Task: estimate the G0W0 from r2SCAN result for HILi2O (Pnma, no. 62).
Answer: theoretical least direct gap by G0W0, before the exciton 7.15 eV